ScVO4 [P2/c]
functional: r²SCAN
electronic dielectric constant: 6.02
ionic permittivity: 55.1
optical index n: 2.45
birefringence: 0.207
reflectance R (hν < Eg): 0.177
electronic polarisability: 9.15 Å³ per formula unit

tetragonal Hg2GeSiP4 [I-4, No. 82]
functional: r2SCANh
electronic dielectric constant: 11.83
minimum optical phonon frequency at q = 0: 44 1/cm
max. Gamma-point phonon frequency (incl. LO/TO splitting): 483 1/cm